Calculated properties

Compound	Theory	Remark	Valence band offset of AgInTe2 with respect to HgCdTe2 [eV]	Conduction band offset of AgInTe2 with respect to HgCdTe2 [eV]
AgInTe2(001) (I-42d)/HgCdTe2(001) (P-4m2) [zincblende (100)] heterointerface	r²SCAN+rVV10 with HSE06 band edges	not checked against measurements	0.13	0.49